Computed values

Si-ended X1 oxyorthosilicate-type La2SiO5(010) with a Mo(110) overlayer | r²SCAN+rVV10 (remark: this method failed a lab check: a work of adhesion's change between two substrates) | work of separation 1.35 J/m² | work of adhesion (at most twice the metal's surface energy) 1.35 J/m² | contact angle 127 degrees
WO3(001) grown on KF(100) | r²SCAN+rVV10 | work of separation 0.132 J/m² | shortest distance across 3.07 Å | interface dipole 0.324 eV